Computed values

Calculations on C$_{10}$H$_8$N$_2$O$_3$S [P$\bar{1}$, triclinic] with r2SCAN+rVV10 yield a distance to the next valence band of 0.00 eV. Calculations on Ca2PN3 [Cmce] with DFT-r2SCAN yield a distance to the next valence band of 0.03 eV. With DFT-r2SCAN, we obtain for cubic Na$_3$PS$_4$ a distance to the next valence band of 0.00 eV. With DFT-r2SCAN, we obtain for Zn3(AsO4)2·4H2O [P-1] a distance to the next valence band of 0.01 eV. With r2SCAN+rVV10, we obtain for C$_{17}$H$_{13}$NOS$_2$ [P$\bar{1}$, triclinic] a distance to the next valence band of 0.12 eV. Calculations on BiPbKSe$_3$ [P2$_1$/m, monoclinic] with r2SCAN+rVV10 yield a distance to the next valence band of 0.07 eV. With r2SCAN+rVV10, we obtain for Mg$_2$P$_2$Se$_6$ [R$\bar{3}$, rhombohedral] a distance to the next valence band of 0.29 eV. With r2SCAN+rVV10, we obtain for DyNd$_2$Tl$_3$Se$_6$ [C2/m, monoclinic] a distance to the next valence band of 1.02 eV.